## KCuGaF$_{6}$ in C2
PBEsol+U results
cell volume V (Z = 2): 268.4 Å³
volume per atom: 14.91 Å³

## ilmenite-type ZnTiO$_{3}$
PET-OMAD-S+D3(BJ) (machine-learned potential) results
cell volume V (hexagonal axes, Z = 6): 301.2 Å³
volume per atom: 10.04 Å³